{"compound": "cubic perovskite rubidium magnesium chloride", "method": "r2SCAN+D3(BJ)-ATM", "unit cell volume [Å³]": 123.5, "number of atoms in the cell": 5}
{"compound": "thorium oxysulfide", "space_group": "P4/nmm, No. 129", "method": "r2SCAN+D4", "unit cell volume (6 atoms) [Å³]": 106.3, "volume per atom [Å³]": 17.71}
{"compound": "C₂SbO₃", "space_group": "C2/m, No. 12", "method": "r2SCAN+D3(BJ)", "unit cell volume (24 atoms) [Å³]": 314.4, "volume per atom [Å³]": 13.10}
{"compound": "ZrAgIn", "space_group": "P63/mmc", "method": "r2SCAN+SOC", "cell volume [Å³]": 122.5, "number of atoms in the cell": 6}
{"compound": "W₃NbSe₈", "space_group": "P-6m2, No. 187", "method": "rev-vdW-DF2", "conventional cell volume (Z = 1) [Å³]": 250.9, "volume per atom [Å³]": 20.91}
{"compound": "Hf₂Zr₂CN₃", "space_group": "R3m, No. 160", "method": "PET-OMAD-S (machine-learned potential)", "unit cell volume (hexagonal axes, 24 atoms) [Å³]": 283.4}
{"compound": "Nb₅P₆", "space_group": "P6₃/mcm, No. 193", "method": "PET-MAD-S 1.6 (machine-learned potential)", "unit-cell volume [Å³]": 368.3, "number of atoms in the cell": 22, "volume per atom [Å³]": 16.74}
{"compound": "LaYSbO₄I", "space_group": "I4/mmm, No. 139", "method": "DFT (PBEsol)", "cell volume (32 atoms) [Å³]": 574.6}
{"compound": "AgAuBr₃Cl", "space_group": "Cc, No. 9", "method": "r2SCAN+rVV10", "unit cell volume (24 atoms) [Å³]": 641.0}
{"compound": "Cs₂TlPO₄", "space_group": "Imm2, No. 44", "method": "SCAN", "volume of the unit cell [Å³]": 338.8, "number of atoms in the cell": 16, "volume per atom [Å³]": 21.17}
{"compound": "HfGeSi2O8", "space_group": "Pm", "method": "DFT (r2SCAN)", "unit cell volume [Å³]": 111.5, "number of formula units Z": 1}
{"compound": "In₅AlN₆", "space_group": "P31m, No. 157", "method": "GFN1-xTB (tight binding)", "conventional cell volume [Å³]": 197.7, "number of atoms in the cell": 12}
{"compound": "Ba₄Sr₃V₂O₁₁", "space_group": "I4/mmm, No. 139", "method": "r2SCAN+U+rVV10", "unit cell volume [Å³]": 629.6, "number of formula units Z": 2}
{"compound": "Zr2NiSn", "space_group": "P21/m", "method": "DFT (r2SCAN)", "cell volume [Å³]": 160.3, "number of atoms in the cell": 8}
{"compound": "Hf₂BiAs", "space_group": "R3m, No. 160", "method": "DFT (r2SCAN)", "unit cell volume (hexagonal axes) [Å³]": 269.2, "number of formula units Z": 3}
{"compound": "Bi₂VSbO₈", "space_group": "I-4, No. 82", "method": "vdW-DF3-opt1", "conventional cell volume [Å³]": 317.0, "number of formula units Z": 2, "volume per atom [Å³]": 13.21}